First-principles data

Formula	Space group	Functional	Result
silver lutetium telluride (AgLuTe2)	R3m	HSE06 hybrid DFT	volume of the conventional unit cell (hexagonal axes) 377.0 Å³; number of atoms in the cell 12
CsCl-type SiRu	Pm-3m	TPSS	volume of the conventional unit cell (Z = 1) 24.94 Å³
tungsten molybdenum sulfide (WMo3S8)	P-6m2	vdW-DF3-opt1	volume of the conventional unit cell 213.0 Å³; number of formula units Z 1; volume per atom 17.75 Å³
FeRu6Zn intermetallic	P4/mmm	MACE-MPA-0 (machine-learned potential)	volume of the conventional unit cell (Z = 1) 108.8 Å³; volume per atom 13.60 Å³
niobium silicide (NbSi2)	Cmcm	HSE12s+SOC	volume of the conventional unit cell 177.1 Å³; number of atoms in the cell 12
BiSbF6	Cm	PBE0	volume of the conventional unit cell (16 atoms) 271.0 Å³
Na4Ag3AuTe2Se2	Fmm2	r2SCAN meta-GGA	volume of the conventional unit cell 1132 Å³; number of atoms in the cell 48
titanium tungsten boride (TiWB3)	Cmcm	DFT (PBEsol)	volume of the conventional unit cell (Z = 4) 184.4 Å³; volume per atom 9.220 Å³
Ta3Mn3Ir3AlTl2	Imm2	SevenNet-0 (machine-learned potential)	volume of the conventional unit cell (Z = 2) 383.5 Å³
B3Al4As6Bi	Imm2	r2SCAN meta-GGA	volume of the conventional unit cell (28 atoms) 553.0 Å³
PbCaF4	I41/amd	DFT-LDA	volume of the conventional unit cell (Z = 4) 345.0 Å³
B3 MgS	-	PET-OMat-S+D3(BJ) (machine-learned potential)	volume of the conventional unit cell (8 atoms) 178.0 Å³
calcium lead gallium oxide (CaPbGa4O8)	Imm2	r2SCAN meta-GGA	volume of the conventional unit cell (Z = 2) 381.9 Å³
iron nickel arsenide (Fe3Ni4As4)	C2/m	r2SCAN meta-GGA	volume of the conventional unit cell (Z = 4) 611.2 Å³
Hf4MnZn3 intermetallic	P4/mmm	r2SCAN meta-GGA	volume of the conventional unit cell (Z = 1) 137.0 Å³
TbThAl6 intermetallic	P-6m2	r2SCAN meta-GGA	volume of the conventional unit cell 164.0 Å³; number of formula units Z 1
CuAgAsP3	P21/c	r2SCAN+rVV10	volume of the conventional unit cell 435.1 Å³; number of atoms in the cell 24
α-quartz GeO2	P3221	DFT (PBEsol)	volume of the conventional unit cell 122.6 Å³; number of atoms in the cell 9
In2GaPAs2	Cm	r2SCAN+D4	volume of the conventional unit cell 303.2 Å³; number of atoms in the cell 12
Ca5Mg2Zn	Pbam	r2SCAN meta-GGA	volume of the conventional unit cell 518.9 Å³; number of atoms in the cell 16
Nb2Sn3Pb intermetallic	Fdd2	HSE06 hybrid DFT	volume of the conventional unit cell (Z = 8) 1086 Å³
TaAu intermetallic	Cmmm	DFT (PBEsol)	volume of the conventional unit cell (Z = 2) 67.96 Å³; volume per atom 16.99 Å³
Hf3Sn intermetallic	Pm-3n	optB88-vdW	volume of the conventional unit cell (Z = 2) 172.9 Å³
Pd2CuSn	P4/mmm	MACE-MPA-0 (machine-learned potential)	volume of the conventional unit cell (Z = 2) 128.0 Å³
ordered BiSbAs1.5P0.5	Cm	DFT (PBEsol)	volume of the conventional unit cell (16 atoms) 410.8 Å³
tantalum titanium carbide (TaTiC2)	P4/mmm	DFT (PBEsol)	volume of the conventional unit cell 41.93 Å³; number of atoms in the cell 4; volume per atom 10.48 Å³
AgAsO3	C2/m	SevenNet-0 (machine-learned potential)	volume of the conventional unit cell 256.6 Å³; number of atoms in the cell 20
cobalt nickel silicide (CoNi3Si8)	Cmmm	DFT (PBEsol)	volume of the conventional unit cell 306.8 Å³; number of atoms in the cell 24; volume per atom 12.78 Å³
Ta3In	P63/mmc	r2SCAN meta-GGA	volume of the conventional unit cell (8 atoms) 150.6 Å³; volume per atom 18.82 Å³
copper tantalum telluride (Cu3TaTe4)	P-43m	PET-OMAD-S (machine-learned potential)	volume of the conventional unit cell (Z = 1) 202.0 Å³
Nb3Al2	P4/mbm	DFT (PBEsol)	volume of the conventional unit cell 167.8 Å³; number of atoms in the cell 10
rubidium actinium tantalum oxide (RbAcTa2O7)	P4/mmm	r2SCAN meta-GGA	volume of the conventional unit cell 172.3 Å³; number of formula units Z 1; volume per atom 15.66 Å³